{"formula": "MoPd9Au2", "sg": "P4/mmm, tetragonal", "xc": "r2SCAN", "nearest neighbours (Mo–Pd) [Å]": 2.71, "nearest neighbours (Pd–Pd) [Å]": 2.71, "nearest neighbours (Pd–Au) [Å]": 2.78}
{"formula": "KAuS5", "sg": "Ibam, orthorhombic", "xc": "r2SCAN", "nearest neighbours (S–S) [Å]": 2.07, "nearest neighbours (Au–S) [Å]": 2.31, "nearest neighbours (K–S) [Å]": 3.26}
{"formula": "C8H10BaN4O8", "sg": "P-1, triclinic", "xc": "r²SCAN+rVV10", "nearest neighbours (O–H) [Å]": 0.98, "nearest neighbours (N–H) [Å]": 1.04, "nearest neighbours (C–H) [Å]": 1.08, "nearest neighbours (C–O) [Å]": 1.24, "nearest neighbours (Ba–O) [Å]": 2.69}
{"formula": "Ti3GaB4", "sg": "Pmmm", "xc": "r2SCAN", "nearest neighbours (B–B) [Å]": 1.74, "nearest neighbours (Ga–B) [Å]": 2.31, "nearest neighbours (Ti–B) [Å]": 2.31}
{"formula": "Ni9GaAs2", "sg": "P4/mmm, tetragonal", "xc": "r2SCAN", "nearest neighbours (Ni–As) [Å]": 2.46, "nearest neighbours (Ni–Ni) [Å]": 2.48, "nearest neighbours (Ni–Ga) [Å]": 2.50}
{"formula": "Ba5P5Br3", "sg": "C2/m", "xc": "r²SCAN+rVV10", "nearest neighbours (P–P) [Å]": 2.15, "nearest neighbours (Ba–P) [Å]": 3.00, "nearest neighbours (Ba–Br) [Å]": 3.30}
{"formula": "MgGe2O5", "sg": "C2/c, monoclinic", "xc": "r2SCAN", "nearest neighbours (Ge–O) [Å]": 1.74, "nearest neighbours (Mg–O) [Å]": 2.03}
{"formula": "Rb3ScV2O8", "sg": "P-3m1, trigonal", "xc": "r2SCAN", "nearest neighbours (V–O) [Å]": 1.65, "nearest neighbours (Sc–O) [Å]": 2.12, "nearest neighbours (Rb–O) [Å]": 2.74}